Computed values

r2SCAN gives SrPtIn [Pnma] an energy above hull (E_hull) of 0.0 meV per atom, a cohesive energy per atom of 4.17 eV atom⁻¹, a D(E_F) of 0.48 per eV per atom, an unrenormalised electronic heat capacity coefficient of 3.39 mJ/(mol K²), a calculated density of 8.98 g/cc and an energy of formation including the spin-orbit interaction of -0.853 eV atom⁻¹. r2SCAN+rVV10 gives an amorphous solid of 33.9% Na2O, 66.1% SiO2 by moles (remark: a learned potential made the glass) a vibrational entropy at room temperature of 2.27 k_B per atom and a phonon zero-point energy of 83.8 meV per atom. r2SCAN, quasi-harmonic to first order, at constant pressure, with the electrons' part, if any gives Cs₂NaFeF₆ [Fm-3m] a r2SCAN isobaric heat capacity at room temperature of 236 J/(mol K). r2SCAN predicts that AgRe₂O₂F₆ [C2/m] has an energy above hull (E_hull) of 23 meV per atom, a cohesive energy per atom of 4.59 eV atom⁻¹, a D(E_F) of 0.23 per eV per atom, an unrenormalised electronic heat capacity coefficient of 5.8 mJ/(mol K²), a calculated density of 6.61 g/cc and an energy of formation including the spin-orbit interaction of -1.948 eV atom⁻¹. PBEsol+DMFT gives Pd₅Ni₄ [Immm] ([100] axis strained uniaxially by -2%) a Sommerfeld coefficient γ of 140.58 mJ/(mol K²). r2SCAN, harmonic gives sodium tantalate (NaTaO3) [R3c] a high-to-low edge ratio of the lowest-lying vibrational band gap at the r2SCAN level (1 if no gap opens) of 1.17, a r2SCAN zero-point vibrational energy of 60.8 meV per atom and a vibrational entropy S_vib at 298 K (r2SCAN) of 110.5 J/(mol K). r2SCAN, harmonic, at constant volume predicts that Sr₁₆ZrGe₁₅O₄₈ [Fm-3m] has a lattice specific heat at 298 K in the harmonic approximation (r2SCAN) of 1584 J/(mol K). r2SCAN gives MnRuZn2 [I4/mmm] an energy above hull (E_hull) of 0.0 meV per atom, a cohesive energy per atom of 3.30 eV atom⁻¹, a D(E_F) of 0.33 per eV per atom, an unrenormalised electronic heat capacity coefficient of 3.16 mJ/(mol K²) and a calculated density of 8.71 g/cc. r2SCAN gives PrCo₂Ge₂ [I4/mmm] a S_vib at 50 K of 13.0 J/(mol K), a S_vib at 100 K of 50.5 J/(mol K), a S_vib at 200 K of 115.5 J/(mol K), a S_vib at 298 K of 160.5 J/(mol K), a S_vib at 600 K of 245.0 J/(mol K) and a S_vib at 1000 K of 308.0 J/(mol K). a learned potential, harmonic, on a structure that the potential relaxed and DFT didn't predicts that Sr2CuO2Cl [R-3m] has an upper-to-lower edge frequency ratio of the lowest phonon band gap (machine-learning potential, 1 if no gap) of 1.35, a zero-point vibrational energy (ZPVE) from a machine-learning interatomic potential of 43.6 meV per atom and a S_vib (298 K, MLIP) of 180.0 J/(mol K). r2SCAN gives SrAgZnAl₂ [Imm2] an energy above hull (E_hull) of 60 meV per atom, a cohesive energy per atom of 2.92 eV atom⁻¹, a D(E_F) of 0.45 per eV per atom, an unrenormalised electronic heat capacity coefficient of 5.35 mJ/(mol K²) and a calculated density of 4.85 g/cc. PBEsol+DMFT predicts that Ta₂AgCo₃Ni₂ [Cmmm] has a Sommerfeld coefficient γ of 4.488 mJ/(mol K²).